{"formula": "monolayer PtSSe stacked on monolayer WSeTe", "xc": "r2SCAN+rVV10", "interlayer binding energy per unit area [meV/Å²]": 16.11, "vertical distance between the layers [angstrom]": 3.695, "interface dipole barrier [eV]": 0.155}
{"formula": "Sr2ZrO4", "sg": "Pbam", "case": "at 600 K", "xc": "DFT (r2SCAN)", "κ_lat [W/mK]": 3.3, "κ_lat without phonon-isotope scattering [W/mK]": 3.3, "lattice thermal conductivity κL for 100 nm grains [W/mK]": 2.7, "phonon thermal diffusivity [mm²/s]": 1.3, "CV/V [MJ/(m³ K)]": 2.63, "heat-capacity-weighted anharmonic phonon linewidth as a percentage of frequency": 7.1}
{"formula": "HgZnTe2", "sg": "I-42d", "case": "electrons", "xc": "r2SCAN + SOC", "remark": "The undoped crystal's own electrons and holes change the coefficient by 10 μV/K or more up to 10¹⁸ per cm³ at 900 K, and the second set's often at heavier doping and lower temperature too. Those values hang on the gap, and on giving electrons and holes the same relaxation time. r2SCAN usually makes a gap too narrow. HSE06 gives these bands a gap of 0.79 eV", "Seebeck coefficient at 900 K and a carrier concentration of 1e+18 cm⁻³ [μV/K]": -190, "Seebeck coefficient at 900 K and a carrier concentration of 1e+19 cm⁻³ [μV/K]": -125}
{"formula": "Cs₃V₂Br₉ (cesium vanadium bromide)", "sg": "P6₃/mmc, No. 194", "xc": "r2SCAN+U+rVV10", "E_f [eV per atom]": -1.55}